First-principles data

With r2SCAN, we obtain for Ag6SSe2 in C2/c an n-type DOS effective mass of 0.38 m₀, a CB effective density of states at room temperature of 5.8e+18 cm⁻³, an energy separation between the two lowest conduction bands of 0.45 eV, a hole effective mass m_p* of 0.42 m₀, a density-of-states mass m_d* for holes of 0.49 m₀ and a N_V (300 K) of 8.7e+18 cm⁻³.

Calculations on F6FeInLi in P42nm with r2SCAN+U yield an n-type DOS effective mass of 0.60 m₀, a CB effective density of states at room temperature of 1.2e+19 cm⁻³, an energy offset of the next same-spin conduction band of 1.15 eV, a density-of-states mass m_d* for holes of 31 m₀, a N_V (300 K) of 4.3e+21 cm⁻³ and a separation of the two highest valence bands in the VBM spin channel of 0.00 eV.

With r2SCAN, we obtain for BaPd(PO4)2 in R-3 an n-type DOS effective mass of 20 m₀, a CB effective density of states at room temperature of 2.3e+21 cm⁻³, an energy separation between the two lowest conduction bands of 0.00 eV, a hole effective mass m_p* of 9.7 m₀, a density-of-states mass m_d* for holes of 23 m₀ and a N_V (300 K) of 2.7e+21 cm⁻³.

With r2SCAN+U, we obtain for B4CaMo3O12 in C2 an n-type DOS effective mass of 5.1 m₀, a CB effective density of states at room temperature of 2.9e+20 cm⁻³, an energy offset of the next same-spin conduction band of 3.11 eV, an absolute energy difference between the majority- and minority-spin conduction band edges of 1.25 eV, a hole effective mass m_p* of 5.7 m₀ and a density-of-states mass m_d* for holes of 5.4 m₀.